DFT results

DFT-r2SCAN gives Ge_Ga in non-crystalline In–Ga–Zn–O (14.3 at.% In, 14.3 at.% Ga, 14.3 at.% Zn and 57.1 at.% O) (mean of the individual site values) (remark: the same calculation in HSE06 failed its lab check; a learned potential made the glass; only 2 of 6 sites gave a value) a (+1/−1) transition level above the valence band of 2.40 eV.
DFT-HSE06 gives a carbon atom occupying a phosphorus lattice site in Cd2Sn2SbP3 in C2 (Wyckoff position 2b at (0, 0.77, 0.5)) a (0/−1) acceptor level above the valence band of 0.03 eV and a (0/−1) acceptor level below the conduction band of 0.78 eV.
r²SCAN with HSE06 band edges predicts that a nitrogen interstitial in Li8N2Te in I41md has a (−1/−2) double acceptor level above the valence band of 2.90 eV, a (−1/−2) double acceptor level below the conduction band of 0.49 eV, a (−2/−3) triple acceptor level above the valence band of 3.16 eV and a (−2/−3) triple acceptor level below the conduction band of 0.23 eV.
r²SCAN+rVV10 with HSE06 band edges predicts that an iodine-site vacancy in Rb2SeI2Cl4 in I4/m has a (+1/0) donor level above the valence band of 0.81 eV, a (+1/0) donor level below the conduction band of 1.19 eV, a (0/−1) acceptor level above the valence band of 1.53 eV and a (0/−1) acceptor level below the conduction band of 0.48 eV.
r²SCAN+rVV10 with HSE06 band edges predicts that V on Nb's site in sulvanite Cu3NbTe4 in P-43m has a (0/−1) acceptor level above the valence band of 1.32 eV and a (0/−1) acceptor level below the conduction band of 0.20 eV.
r²SCAN with HSE06 band edges predicts that a niobium atom occupying a titanium lattice site in sphene (calcium titanium silicate) in C2/c (remark: further charges may be stable) has a (+1/0) donor level above the valence band of 3.79 eV.
PBE0 predicts that a gallium atom occupying a germanium lattice site in rutile germanium dioxide in P42/mnm has a (0/−1) acceptor level above the valence band of 0.62 eV.
DD-RSH-CAM predicts that a nitrogen atom occupying a sulfur lattice site in Hg2CdZnS4 in I-42m (remark: further charges may be stable) has a (+3/+2) triple donor level above the valence band of 0.58 eV, a (+3/+2) triple donor level below the conduction band of 1.15 eV, a (+2/−1) transition level above the valence band of 0.85 eV and a (+2/−1) transition level below the conduction band of 0.88 eV.
DFT-HSE06 gives interstitial Th in ThNBr in P4/nmm a (+4/+3) transition level above the valence band of 1.22 eV, a (+4/+3) transition level below the conduction band of 2.41 eV, a (+3/+1) transition level above the valence band of 2.20 eV, a (+3/+1) transition level below the conduction band of 1.43 eV, a (+1/0) donor level above the valence band of 2.58 eV and a (+1/0) donor level below the conduction band of 1.04 eV.
DFT-HSE06 predicts that N on S's site in AuGaS2 in Cc (site 4a at 0.26 0.17 0.77) (remark: further charges may be stable) has a (0/−1) acceptor level above the valence band of 0.40 eV and a (0/−1) acceptor level below the conduction band of 1.74 eV.
r²SCAN with HSE06 band edges gives Ga on Ti's site in Ga4TiO8 in C2/m a (0/−1) acceptor level above the valence band of 1.22 eV and a (0/−1) acceptor level below the conduction band of 3.04 eV.
DD-RSH-CAM predicts that an aluminum atom occupying a magnesium lattice site in BaSrMgSi2O7 in P21 has a (+1/−1) transition level above the valence band of 7.73 eV and a (+1/−1) transition level below the conduction band of 0.89 eV.
DFT-HSE06 gives copper on the zinc site in Sr9Cu2Zn4O14 in C2/m (lattice site 4i, frac. coords [0.4, 0, 0.46]) (remark: further charges may be stable) a (0/−1) acceptor level above the valence band of 2.21 eV and a (0/−1) acceptor level below the conduction band of 1.42 eV.
DFT-HSE06 predicts that a magnesium atom occupying an yttrium lattice site in YInF6 in Fm-3m (remark: further charges may be stable) has a (+1/−1) transition level above the valence band of 1.52 eV and a (+1/−1) transition level below the conduction band of 6.77 eV.
r²SCAN with HSE06 band edges gives the silver interstitial in magnesium oxide (MgO) a (+3/+2) triple donor level above the valence band of 0.45 eV, a (+3/+2) triple donor level below the conduction band of 6.09 eV, a (+2/+1) double donor level above the valence band of 1.15 eV, a (+2/+1) double donor level below the conduction band of 5.39 eV, a (+1/0) donor level above the valence band of 5.65 eV and a (+1/0) donor level below the conduction band of 0.89 eV.
r²SCAN+rVV10 with HSE06 band edges predicts that a nitrogen atom occupying a tellurium lattice site in Ag2SnTe2S in Cmc21 has a (0/−1) acceptor level above the valence band of 0.28 eV and a (0/−1) acceptor level below the conduction band of 0.31 eV.